Calculated properties

Within TPSS, ScTaNO [P-6m2] (remark: doubtful: it includes the strain energy of another functional's geometry) is found to have a formation energy of -1.9 eV/atom.
Within PBEsol, MgZn2SeTe2 [I-4m2] is found to have a formation energy of -0.6 eV/atom.
β-ZrSi [Cmcm] was studied in r2SCAN, where its formation energy equals -1.0 eV/atom. In the lab, ZrSi (phase not stated) shows a formation enthalpy of -155 kJ/mol (298 K).
CuTa2S6 [C2/m] was studied in rev-vdW-DF2, where its formation energy equals -0.8 eV/atom.